According to r2SCAN meta-GGA, BiMg2ScO6 (space group R3) has an electron–LO-phonon coupling constant α_e of 1.65, an e⁻ polaron binding energy of 127 meV, an electron-polaron mass m_pol of 0.84 m0, a hole Fröhlich coupling constant of 4.39, an E_b (hole polaron) of 353 meV and an effective longitudinal optical phonon frequency of 75 meV.